First-principles data

a-Ga7Ge8Si10Te75 (at.%)
functional: r2SCAN+D3
remark: a learned potential made the glass
energy of formation (E_form): -0.006 eV/atom